Computed values

[r2SCANh] trigonal In₂TeO₆ [P321]: unit cell volume = 330.5 Å³, number of atoms in the cell = 27
[r2SCAN] NbSi [P213]: unit cell volume = 128.3 Å³, number of atoms in the cell = 8
[PBEsol] tetragonal intermetallic Ni₂AuCuIn₈ [P422]: unit cell volume (12 atoms) = 229.7 Å³
[r2SCAN] orthorhombic aluminum gallium nitride AlGa₂N₃ [Imm2]: unit cell volume = 132.9 Å³, number of formula units Z = 2
[PET-MAD-S 1.6+D3(BJ) (machine-learned potential)] rhombohedral Cd₇S₄Se₃ [R3m]: unit cell volume (hexagonal axes) = 1107 Å³, number of formula units Z = 3
[SCAN] monoclinic palladium nickel platinum germanide Pd₂NiPtGe₄ [Pm]: unit cell volume (Z = 1) = 121.6 Å³
[LDA] rhombohedral indium aluminum phosphide In₄AlP₅ [R3m]: unit cell volume (hexagonal axes) = 722.4 Å³, number of atoms in the cell = 30
[HISS] SnHg3S4 [P-43m]: unit cell volume (8 atoms) = 218.2 Å³, volume per atom = 27.28 Å³
[PBEsol] Ge2SiC [P3m1]: unit cell volume = 65.27 Å³, number of formula units Z = 1, volume per atom = 16.32 Å³
[r2SCAN] orthorhombic intermetallic LaY₂Pt [Pnma]: unit cell volume (Z = 4) = 475.4 Å³
[MACE-MPA-0 (machine-learned potential)] tetragonal Pb₂SeTe [P4̄m2]: unit cell volume = 177.6 Å³, number of atoms in the cell = 4
[r2SCAN] tetragonal MgGeN₂ [I4̄2d]: unit cell volume = 189.1 Å³, number of formula units Z = 4, volume per atom = 11.82 Å³